Within HSE06, orthorhombic PdGeTe (space group Pmn2₁) is found to have a volume of the conventional unit cell (Z = 2) of 129.0 Å³.
monoclinic Ag₃Ta₅ (space group C2/m) was studied in r2SCAN, where its volume of the conventional unit cell equals 284.3 Å³ and its number of atoms in the cell equals 16.
Within MACE-MPA-0 (machine-learned potential), orthorhombic VTaP₂ (space group Imm2) is found to have a unit cell volume of 115.1 Å³ and a number of formula units Z of 2.
Within rVV10+U, Li2UO4 (space group I4/mmm) is found to have a conventional cell volume (Z = 2) of 200.4 Å³.
monoclinic Ag₂RuSOF₄ (space group Cm) was studied in rev-vdW-DF2, where its volume of the conventional unit cell (Z = 2) equals 265.2 Å³ and its volume per atom equals 14.73 Å³.
B20 FeGe (space group P213) was studied in B3LYP, where its unit cell volume (Z = 4) equals 116.4 Å³.
monoclinic SnGe₂Si₃N₈ (space group Pm) was studied in PET-OMat-S (machine-learned potential), where its unit-cell volume (14 atoms) equals 170.3 Å³.
Within HSE06+D3, BaSnI4 (space group C2/m) is found to have a volume of the conventional unit cell of 523.1 Å³ and a number of formula units Z of 2.
monoclinic Se₂Br (space group C2/m) was studied in SevenNet-l3i5+D3(BJ) (machine-learned potential) (remark: doubtful: it relaxed to a cell whose proportions differ from the given one's by over 8%), where its cell volume (Z = 4) equals 307.0 Å³.
Within r2SCAN, LiCd2GaO4 (space group I-42m) is found to have a conventional cell volume of 216.0 Å³, a number of formula units Z of 2 and a volume per atom of 13.50 Å³.
orthorhombic Ni₃Fe₃C (space group Pbcm) was studied in PBEsol, where its conventional cell volume equals 280.0 Å³ and its number of formula units Z equals 4.
Within rev-vdW-DF2, SnMoSeTe3 (space group P3m1) is found to have a cell volume V of 162.9 Å³, a number of atoms in the cell of 6 and a volume per atom of 27.15 Å³.
indium monophosphide was studied in PET-OMat-S+D3(BJ) (machine-learned potential), where its volume of the conventional unit cell (8 atoms) equals 204.5 Å³.
Within HSEsol, orthorhombic BaLi₂As₂ (space group Immm) is found to have a cell volume (10 atoms) of 217.8 Å³.
Within HSE06+D3, orthorhombic HgCuTeBr (space group Pmma) is found to have a conventional cell volume (Z = 4) of 447.0 Å³ and a volume per atom of 27.94 Å³.
Within r2SCAN+rVV10, tetragonal CaTe₃ (space group P4/mmm) is found to have a cell volume of 129.1 Å³ and a number of formula units Z of 1.